Calculated properties

crystal & space group & system & experimental value & functional & remark & result \\
\hline
BCLi & P6₃/mmc & - & - & r²SCAN & - & crystal density 2.17 g/cm³; E_compound − E_competing phases -86 meV per atom; energy of cohesion 5.57 eV atom⁻¹ \\
Be₀.₅Mn₀.₅Se & F4̄3m & random solid solution & - & r²SCAN & - & crystal density 4.41 g/cm³ \\
O₁₅Y₂Zr₆ & Amm2 & - & - & r²SCAN & - & crystal density 5.79 g/cm³; energy of cohesion 7.43 eV atom⁻¹ \\
C₃GeSi₂ & Cmc2₁ & - & - & r2SCAN+rVV10 & - & crystal density 4.22 g/cm³; E_compound − E_competing phases 116 meV per atom; energy of cohesion 6.24 eV atom⁻¹ \\
CoS₂Zn & P4̄m2 & - & - & r²SCAN & - & crystal density 4.15 g/cm³; E_compound − E_competing phases 13 meV per atom; energy of cohesion 3.74 eV atom⁻¹ \\
GeTi₂ & I4/mcm & - & - & r²SCAN & - & crystal density 5.77 g/cm³; E_compound − E_competing phases 60 meV per atom; energy of cohesion 5.03 eV atom⁻¹; N(E_F) 0.43 per eV per atom \\
In2Si2O5 & Ibam & - & - & r²SCAN & - & crystal density 3.96 g/cm³; E_compound − E_competing phases 147 meV per atom; energy of cohesion 5.37 eV atom⁻¹ \\
Ba5Ta4O15 & P-3m1 & - & - & r²SCAN & - & crystal density 7.94 g/cm³; E_compound − E_competing phases -41 meV per atom; energy of cohesion 6.84 eV atom⁻¹ \\
melt-quenched amorphous Si₀.₆₂B₀.₃₈OxNy (N/(N+O) = 0.41) & - & - & - & r2SCAN+rVV10 & a learned potential made the glass & mass per unit volume 2.338 g/cm³; elastic modulus (E) 103 GPa; mean cationic coordination number ⟨CN⟩ 3.55; bond length (mean) 1.595 angstrom; formation energy relative to the pure elements -1.96 eV atom⁻¹ \\
Ge₂NiTm & Cmcm & - & - & r²SCAN & - & crystal density 9.07 g/cm³; E_compound − E_competing phases 14 meV per atom; N(E_F) 0.36 per eV per atom \\
NiAs-type MgTe & P6₃/mmc & - & MgTe (hexagonal, P63mc): density 3.86 g/cm³; MgTe (phase not stated): cohesive energy 132 kcal/mol (four-coordinate structure) & r2SCAN+rVV10 & - & crystal density 4.85 g/cm³; E_compound − E_competing phases 23 meV per atom; energy of cohesion 3.17 eV atom⁻¹ \\
Ba₂O₆ScU & Fm3̄m & - & - & r²SCAN & - & crystal density 7.05 g/cm³; E_compound − E_competing phases -77 meV per atom; energy of cohesion 6.64 eV atom⁻¹ \\
Ba₄Bi₄CuIn & P1̄ & - & - & r²SCAN & - & crystal density 6.74 g/cm³; E_compound − E_competing phases 36 meV per atom; energy of cohesion 3.24 eV atom⁻¹; N(E_F) 0.01 per eV per atom \\
MoNbZn₄ & P6₃mc & - & - & r²SCAN & - & crystal density 8.80 g/cm³; energy of cohesion 3.16 eV atom⁻¹; N(E_F) 0.306 per eV per atom \\
LaNbO₆Pt & P2₁/c & - & - & r²SCAN & - & crystal density 7.48 g/cm³; E_compound − E_competing phases 46 meV per atom; energy of cohesion 6.12 eV atom⁻¹ \\
AuMn₄Ti₅ & P4/mmm & - & - & r²SCAN & - & crystal density 7.65 g/cm³ \\
melt-quenched amorphous Si₀.₇₃Ba₀.₂₁Y₀.₀₆OxNy (N/(N+O) = 0.6) & - & - & - & r2SCAN+rVV10 & a learned potential made the glass & mass per unit volume 3.760 g/cm³; elastic modulus (E) 110.520 GPa; mean cationic coordination number ⟨CN⟩ 4.843; bond length (mean) 2.138 angstrom; formation energy relative to the pure elements -1.946 eV atom⁻¹ \\
Cu₃O₆W & R3̄ & - & Cu3O6W (Pa-3): density 6620 kg/m³ & r2SCAN+U & - & crystal density 7.43 g/cm³; E_compound − E_competing phases 114 meV per atom \\
Hf3RhO & Cmcm & - & - & PBEsol & - & crystal density 13.67 g/cm³; E_compound − E_competing phases -3 meV per atom; N(E_F) 0.42 per eV per atom \\
melt-quenched amorphous Zn₀.₅₆In₀.₄₄O₁.₂₂ & - & - & - & r2SCAN+rVV10 & a learned potential made the glass & mass per unit volume 6.233 g/cm³; elastic modulus (E) 98.715 GPa; mean cationic coordination number ⟨CN⟩ 4.776; bond length (mean) 2.074 angstrom; formation energy relative to the pure elements -1.640 eV atom⁻¹ \\
OPd₁₄Ru₂Te₁₆ & Amm2 & spin-unpolarized & - & r²SCAN & - & crystal density 8.86 g/cm³; energy of cohesion 3.62 eV atom⁻¹; N(E_F) 0.531 per eV per atom \\
InS₅TaTl₂ & Pnma & - & - & r²SCAN & - & crystal density 6.21 g/cm³; E_compound − E_competing phases 89 meV per atom; energy of cohesion 4.01 eV atom⁻¹ \\
HfTiAs & Pnma & - & - & r²SCAN & - & crystal density 9.64 g/cm³ \\
CdO₃Si & C2/c & - & CdO3Si (orthorhombic): density 4.93 g/cm³ (298 K) & r²SCAN & - & crystal density 5.13 g/cm³; E_compound − E_competing phases 21 meV per atom; energy of cohesion 5.20 eV atom⁻¹ \\
AlGaSb₂ & C2/m & - & - & r²SCAN & - & crystal density 4.779 g/cm³; average nearest-neighbor distance ⟨d_NN⟩ 2.594 angstrom; cell length a 14.55 angstrom; b-axis length 4.365 angstrom; unit-cell edge length c 7.558 angstrom; interaxial angle β in the conventional cell 100.0 ° \\
a-B₁₂Fe₈₂Ta₆ & - & - & - & r²SCAN & a learned potential made the glass & volumetric mass density 8.35 g/cm³ \\
Cd₄Se₃Te & Pmm2 & - & - & r2SCAN+rVV10 & - & crystal density 5.66 g/cm³; E_compound − E_competing phases 8 meV per atom; energy of cohesion 2.66 eV atom⁻¹ \\
AsFZr & P1 & - & - & r2SCAN+rVV10 & - & crystal density 5.88 g/cm³; E_compound − E_competing phases 80 meV per atom; energy of cohesion 5.63 eV atom⁻¹; N(E_F) 0.16 per eV per atom \\
As₁₆Cd₃CoIn₈Sn₄ & I4̄m2 & - & - & r2SCAN+rVV10 & - & crystal density 5.64 g/cm³; E_compound − E_competing phases 35 meV per atom; energy of cohesion 3.15 eV atom⁻¹ \\
Ir₃Nd₅ & I4/mcm & - & - & r²SCAN & - & crystal density 10.74 g/cm³; E_compound − E_competing phases 92 meV per atom; N(E_F) 0.80 per eV per atom \\
Ac3Pt5 & P-62m & - & - & r²SCAN & - & crystal density 14.20 g/cm³; E_compound − E_competing phases 9 meV per atom; energy of cohesion 6.03 eV atom⁻¹; N(E_F) 0.39 per eV per atom \\
amorphous Hf70Ga30 oxide & - & - & - & r2SCAN+rVV10 & a learned potential made the glass & volumetric mass density 8.32 g/cm³ \\